1. ordered SrGe0.25Si0.75O4H2 (P2): first-order quasi-harmonic phonons in HSE06 (with r²SCAN's k-mesh correction) mean atomic volume at room temperature from the HSE06 hybrid functional with lattice vibrations included 11.20 Å3/atom, proportion of the positive thermal expansion contribution cancelled by negative-Grüneisen phonons at room temperature in HSE06 0.00 %